Compound, Method, Remark, Result
AgAl with 1/10 of the Ag sublattice occupied by Cu and 4/10 of the Al sublattice by Zn, r2SCAN, -, reaction volume change ΔV/V0 (elements → compound) -0.261 %; formation enthalpy 0.00307 eV/atom; energy relative to competing phases 0.051 eV/atom
stoichiometric Cu3Al, r2SCAN, -, reaction volume change ΔV/V0 (elements → compound) -4.10 %; formation enthalpy -77.92 kJ/mol; energy relative to competing phases -5.88 kJ/mol
NiZn with Sb on 4 of 10 Zn sites, r2SCAN, it fails the test of stability, reaction volume change ΔV/V0 (elements → compound) -17.2 %; formation enthalpy -0.117 eV/atom; energy relative to competing phases 0.13 eV/atom
stoichiometric NiGa5, r2SCAN, -, reaction volume change ΔV/V0 (elements → compound) -11.26 %; formation enthalpy -88.50 kJ/mol; energy relative to competing phases 14.52 kJ/mol
AgIn2 with Pb on 6 of 16 In sites, r2SCAN, -, reaction volume change ΔV/V0 (elements → compound) -2.55 %; formation enthalpy -0.00632 eV/atom; energy relative to competing phases 0.029 eV/atom
Pb-doped Au2Al (Pb on 3/8 Al sites), r2SCAN, it fails the test of stability, reaction volume change ΔV/V0 (elements → compound) 3.60 %; formation enthalpy -0.1922 eV/atom; energy relative to competing phases 0.0333 eV/atom
Bi-doped Cu3Sn (Bi on 2/10 Sn sites), r2SCAN, -, reaction volume change ΔV/V0 (elements → compound) -9.48 %; formation enthalpy 0.0380 eV/atom; energy relative to competing phases 0.059 eV/atom
stoichiometric PtIn, r2SCAN, -, reaction volume change ΔV/V0 (elements → compound) -9.27 %; formation enthalpy -110.2 kJ/mol; energy relative to competing phases 4.0 kJ/mol
FeSn with 4/12 of the Fe sublattice occupied by Co and 5/12 of the Sn sublattice by In, r2SCAN, it fails the test of stability, reaction volume change ΔV/V0 (elements → compound) -6.39 %; formation enthalpy 0.00393 eV/atom; energy relative to competing phases 0.082 eV/atom
FeSn with Ni on 2 of 12 Fe sites, r2SCAN, -, reaction volume change ΔV/V0 (elements → compound) -6.69 %; formation enthalpy -0.0153 eV/atom; energy relative to competing phases 0.032 eV/atom
Pb-doped NiGa (Pb on 3/10 Ga sites), r2SCAN, it fails the test of stability, reaction volume change ΔV/V0 (elements → compound) -12.85 %; formation enthalpy -0.1353 eV/atom; energy relative to competing phases 0.1850 eV/atom
Ag9In4 with Ni on 4 of 36 Ag sites and Pb on 3 of 16 In sites, r2SCAN, -, reaction volume change ΔV/V0 (elements → compound) -6.33 %; formation enthalpy -0.0194 eV/atom; energy relative to competing phases 0.048 eV/atom
stoichiometric Ni3Sn, r2SCAN, -, reaction volume change ΔV/V0 (elements → compound) -15.1 %; formation enthalpy -62.0 kJ/mol; energy relative to competing phases 2.20 kJ/mol
Cu11Sb3 with 11/22 of the Cu sublattice occupied by Au and 2/6 of the Sb sublattice by Zn, r2SCAN, it fails the test of stability, reaction volume change ΔV/V0 (elements → compound) -4.25 %; formation enthalpy 0.00962 eV/atom; energy relative to competing phases 0.086 eV/atom
Ag3Sn with 4/18 of the Ag sublattice occupied by Cu and 1/6 of the Sn sublattice by Bi, r2SCAN, it fails the test of stability, reaction volume change ΔV/V0 (elements → compound) -5.99 %; formation enthalpy 0.0456 eV/atom; energy relative to competing phases 0.065 eV/atom
CuSn with 5/10 of the Cu sublattice occupied by Ag and 4/10 of the Sn sublattice by In, r2SCAN, -, reaction volume change ΔV/V0 (elements → compound) -0.505 %; formation enthalpy -0.0132 eV/atom; energy relative to competing phases 0.036 eV/atom